Simulation summary

## Mn4Co3PbO12 (R-3, rhombohedral)
PBE+U results
unit-cell volume (hexagonal axes): 619.8 Å³
number of formula units Z: 3